PBE predicts that HfCr3N4 (Cmmm) (remark: another spin order may be lower) has a net moment per formula unit of 8.19 μB.
r2SCAN gives LiPtIn intermetallic (Fdd2) a net moment per formula unit of 0.00 μB.
r2SCAN predicts that Mg3Co8InB8 (P-1) has a net moment per formula unit of 0.00 μB.
r2SCAN+rVV10 predicts that L12 FePd3 has a net moment per formula unit of 4.41 μB.
r2SCAN+rVV10 gives NbI4 (Cc) a net moment per formula unit of 0.00 μB.
rev-vdW-DF2 gives monoclinic GeAs (C2/m) a net moment per formula unit of 0.00 μB.
r2SCAN+rVV10 gives Tl4CeY3Se8 (thallium cerium yttrium selenide) (R-3m) a net moment per formula unit of 1.00 μB.
r2SCAN predicts that MnPt6Zn5 intermetallic (Cmmm) has a net moment per formula unit of 0.00 μB.